DFT results

Formula; Theory; Remark; ε_s
amorphous hafnium lutetium zirconium oxide (Lu/(Hf+Lu+Zr) = 0.43, Zr/(Hf+Lu+Zr) = 0.05); r²SCAN; a learned potential made the glass; 17.1
amorphous SiMgON (31.1 at.% Si, 4.2 at.% Mg, 60.7 at.% O and 3.9 at.% N); r²SCAN; a learned potential made the glass; 4.811